Simulation summary

At the r2SCAN+rVV10 with independent particles and r2SCAN+rVV10's gap, at long wavelengths level, BaCaSn (space group Pnma) (gap: own, wavelength: 589, thickness: 500) shows an independent-particle refractive index in the long-wavelength limit of 3.91 and a long-wavelength birefringence in the independent-particle approximation of 0.194.